Ba7SrCaSi12O15(CN2)6N8 (space group P1, no. 1), gap: own, wavelength: 546, thickness: 500
functional: r2SCAN with independent particles and PBE0's gap, at 546 nm
index of refraction at λ = 546 nm (if hν is below the direct bandgap): 1.76
birefringence at 546 nm (if below the direct band gap): 0.220